Compound & Theory & Energy change from the start [eV] \\
\hline
Si: silicon with 1 C, 1 O, 1 Si and 1 H added, structure faf63c & PBEsol & -3.23 \\